Calculated properties

## ZrGa2O5 in Cmcm
DFT-r2SCAN results
volume of the unit cell (Z = 4): 386.6 Å³

## YRu4As6P6 in R-3
SevenNet-l3i5 (machine-learned potential) results
volume of the unit cell (hexagonal axes): 864.2 Å³
number of atoms in the cell: 51

## Sn3As4 in P-43m
MACE-MPA-0+D3(BJ) (machine-learned potential) results
volume of the unit cell: 194.4 Å³
number of formula units Z: 1

## NbAuAl in Cmcm
DFT-r2SCAN results
volume of the unit cell (Z = 4): 200.5 Å³

## Ga2NbSn3N2 in P3m1
DFT-PBEsol results
volume of the unit cell: 148.6 Å³
number of formula units Z: 1

## zinc-blende copper(I) bromide
DFT-r2SCAN results
volume of the unit cell (8 atoms): 181.0 Å³

## MgCaSr2F8 in I4/mmm
DFT-PBEsol results
volume of the unit cell (24 atoms): 330.1 Å³

## tetragonal ZrOS in P4/nmm
DFT-PBE results
volume of the unit cell (Z = 2): 83.32 Å³
volume per atom: 13.89 Å³

## ScAlO3 (scandium aluminate) in R3c
DFT-r2SCAN results
volume of the unit cell (hexagonal axes, Z = 6): 293.2 Å³
volume per atom: 9.772 Å³

## ZnSn2O3 in C2/m
DFT (LDA) results
volume of the unit cell: 374.7 Å³
number of atoms in the cell: 24
volume per atom: 15.61 Å³

## Al2CoFe in Fm-3m
EAM (force field) results
volume of the unit cell (Z = 4): 210.8 Å³

## ZnSn2CdO4 in Imm2
HSE06+D3 results
volume of the unit cell: 271.4 Å³
number of atoms in the cell: 16

## ZrSc2O in Cmmm
DFT-r2SCAN results
volume of the unit cell (Z = 2): 140.8 Å³
volume per atom: 17.60 Å³

## Na4Np3TaN8 in R-3m
DFT-r2SCAN results
volume of the unit cell (hexagonal axes, 48 atoms): 670.6 Å³

## PdPt3Ag2Ga2 in I4mm
DFT-PBEsol results
volume of the unit cell: 240.3 Å³
number of atoms in the cell: 16

## Ga2Au2CaSr in P-3m1
rev-vdW-DF2 results
volume of the unit cell (6 atoms): 139.3 Å³
volume per atom: 23.22 Å³

## Sn3Bi2Te6 in R-3m
r²SCAN+rVV10 results
volume of the unit cell (hexagonal axes, Z = 3): 1096 Å³

## PdCaCl6 in R-3
PW91 results
volume of the unit cell (hexagonal axes, Z = 3): 606.5 Å³

## ScMg4Sr in F-43m
r²SCAN+D3(BJ) results
volume of the unit cell: 632.1 Å³
number of formula units Z: 4
volume per atom: 26.34 Å³

## Li5Cd2Pb2 in P-3m1
DFT-r2SCAN results
volume of the unit cell (Z = 1): 176.8 Å³

## Tl6SeI4 (thallium selenoiodide) in P4/mnc
rev-vdW-DF2 results
volume of the unit cell: 824.6 Å³
number of formula units Z: 2
volume per atom: 37.48 Å³

## CsAuS in Cmcm
DFT-r2SCAN results
volume of the unit cell (Z = 4): 407.7 Å³
volume per atom: 33.97 Å³

## CuAl5Ag in P-6m2
SevenNet-0 (machine-learned potential) results
volume of the unit cell: 223.4 Å³
number of formula units Z: 2

## PbPdYLi in F-43m
SevenNet-0 (machine-learned potential) results
volume of the unit cell (16 atoms): 321.7 Å³
volume per atom: 20.11 Å³

## Pt2AuZn2 in P4/mbm
DFT-r2SCAN results
volume of the unit cell: 154.6 Å³
number of formula units Z: 2
volume per atom: 15.46 Å³

## Ga3NP2 in P3m1
WC results
volume of the unit cell: 105.3 Å³
number of formula units Z: 1

## beta-cristobalite silica in I-42d
PET-OMat-S (machine-learned potential) results
volume of the unit cell (12 atoms): 186.9 Å³

## SnPt2Se3 in P-3m1
DFT-r2SCAN results
volume of the unit cell (12 atoms): 259.1 Å³

## CoMoSi4 in R-3m
MACE-MPA-0 (machine-learned potential) results
volume of the unit cell (hexagonal axes, 36 atoms): 505.0 Å³

## AlLi2NaP2 in I-42d
r²SCANh results
volume of the unit cell (24 atoms): 430.8 Å³

## Heusler SnTiCo2
r²SCAN+rVV10 results
volume of the unit cell: 220.0 Å³
number of atoms in the cell: 16
volume per atom: 13.75 Å³

## wurtzite GaN in P63mc
DFT-PBEsol results
volume of the unit cell (Z = 2): 45.44 Å³